First-principles data

cubic F6MnRb2 by r2SCAN+U → energy above the hull (EAH) 0.0 meV atom⁻¹, calculated density 3.71 g/cc; vs experimental value: density 3.73 g/cm³ (cubic, K2PtCl6 type, X-ray density)
LiSSeV (#164) by r2SCAN → effective mass of holes in the a–b plane 2.3 m0, hole mass parallel to the c-axis 44 m0
BeO4W (#216) by G0W0 with the Bethe-Salpeter equation (from r2SCAN) → calculated optical band gap (G0W0-BSE) 5.50 eV, lowest direct excitonic transition energy from G₀W₀ and the Bethe–Salpeter equation 5.51 eV, calculated exciton binding energy Eb accounted for in the optical band gap 2.46 eV
film of LaAlO3 (11-20) (R-3c) (distorted by relaxation) on TiN (100) (Fm-3m) by r2SCAN+rVV10 (remark: this method missed its lab check) → out-of-plane static permittivity of the film's bulk crystal 24.9, bulk ε∞ of the film material along the surface normal 4.45
PbS (R-3m) by rev-vdW-DF2 → surface energy weighted by Wulff facet area fractions 0.40 J/m^2, percentage area of the main crystallographic form in the equilibrium habit 36 %, equilibrium crystal shape (ECS) flatness 1, elongation of the crystal's equilibrium form 1.13, ECS sphericity 0.95, energy of formation for a particle 5 nanometres in size -0.472 eV/atom
AgLiS (#216) by r2SCAN → mh* (harmonic average over directions) 0.393 m0
CrFe2Ni9 (#123), V_Ni^× (site 3 of 4), supercell size: 48 atoms by PBEsol → density of electronic states g(E) within roughly 0.4 eV on either side of the Fermi level 1.024 states/eV per atom, degree of spin polarisation around EF -9.32 %, net magnetic moment of the simulation cell (spin only) 45.94 Bohr magnetons, largest local magnetic moment (spin contribution) 2.970 Bohr magnetons
BeP4Si2Zn (#82), Ni_Zn, in the growth environment that most promotes this defect by r2SCAN with HSE06 band edges → formation energy in the +2 charge state with the Fermi level at the valence band maximum 0.83 eV, formation energy in the +1 charge state with the Fermi level at the valence band maximum 0.44 eV, formation energy in the 0 charge state with the Fermi level at the valence band maximum 0.80 eV, formation energy in the -1 charge state with the Fermi level at the valence band maximum 1.99 eV, formation energy in the -2 charge state with the Fermi level at the valence band maximum 3.90 eV